At the r2SCAN+rVV10 level, InGeTe₃ (No. 148) shows a shear modulus of 15.1 GPa, a Young's modulus of 38.2 GPa, a Poisson ratio of 0.26, a density of 5.95 g/cm³, a hydrostatic bulk modulus of 22.8 GPa and a universal anisotropy index of 2.3.
At the SevenNet-l3i5 (machine-learned potential) level, ordered AlSi₀.₅Ge₀.₅O₃ (No. 157) shows a shear modulus (Hill average) of 67.52 GPa, a Young's modulus (Hill average) of 171.6 GPa, a highest zone-centre vibration of the computed cell of 786.6 cm⁻¹, an energy of mixing from AlGeO3 and AlSiO3 in the P-31m structure of -16.20 meV/atom, a Poisson's ratio (Hill average) of 0.271 and a longitudinal speed of sound in a polycrystal of 7.780 km/s.
According to PBE+U, KMnNiF6 (Imma) has a largest spin moment on one atom of 3.840 μB.
At the r2SCAN+U level, the (310) surface of Ca4MnO5 (I4/m) shows a surface energy of 0.8 J/m².